Calculations on monoclinic ZnPb2I6 (zinc lead iodide) in C2/m with r²SCAN+rVV10 yield a unit cell volume of 712.8 Å³ and a number of formula units Z of 2.
Calculations on orthorhombic Pb7CdZr4Ti4O24 in Fmm2 with r²SCANh yield a unit cell volume (Z = 4) of 2149 Å³.
With HSE06+D3, we obtain for kesterite AgCuZnSnSe4 a unit cell volume of 380.8 Å³, a number of formula units Z of 2 and a volume per atom of 23.80 Å³.
With r2SCAN, we obtain for trigonal V2C (vanadium carbide) in P-3m1 a unit cell volume (Z = 1) of 32.34 Å³ and a volume per atom of 10.78 Å³.
With rVV10, we obtain for ZrHf2S2Se4 in C2/m a unit cell volume (Z = 2) of 448.6 Å³.
With r²SCAN+rVV10, we obtain for trigonal InSiSe3 in P-31m a unit cell volume of 250.3 Å³ and a number of formula units Z of 2.
With r²SCAN+rVV10, we obtain for monoclinic Pb4TiO6 (lead titanium oxide) in Cc a unit cell volume of 806.1 Å³, a number of atoms in the cell of 44 and a volume per atom of 18.32 Å³.
Calculations on monoclinic Y4PO4Cl in C2/m with SevenNet-0 (machine-learned potential) yield a unit cell volume (20 atoms) of 359.7 Å³ and a volume per atom of 17.99 Å³.
With PBEsol, we obtain for LiBaH3 in Pm-3m a unit cell volume of 61.99 Å³, a number of formula units Z of 1 and a volume per atom of 12.40 Å³.
With vdW-DF-cx, we obtain for monoclinic K4HCl2Br in P2/m a unit cell volume of 247.9 Å³, a number of formula units Z of 1 and a volume per atom of 30.99 Å³.
Calculations on CaWO4 in I41/a with SevenNet-l3i5 (machine-learned potential) yield a unit cell volume of 326.6 Å³, a number of atoms in the cell of 24 and a volume per atom of 13.61 Å³.
With PET-OMat-S (machine-learned potential), we obtain for tetragonal TaNbCo2Al4 intermetallic in P-4m2 a unit cell volume of 117.6 Å³, a number of atoms in the cell of 8 and a volume per atom of 14.70 Å³.
Calculations on orthorhombic RaBa(O2)2 in Pnma with r²SCAN+rVV10 yield a unit cell volume (Z = 4) of 412.1 Å³.
Calculations on Zr2PtS6 in P-3m1 with LDA yield a unit cell volume of 177.2 Å³ and a number of formula units Z of 1.
Calculations on tetragonal Yb2H2BrCl in P4mm with mBEEF yield a unit cell volume (6 atoms) of 112.4 Å³ and a volume per atom of 18.74 Å³.
Calculations on La6TaO12 in R-3 with SevenNet-l3i5 (machine-learned potential) yield a unit cell volume (hexagonal axes) of 927.1 Å³, a number of formula units Z of 3 and a volume per atom of 16.26 Å³.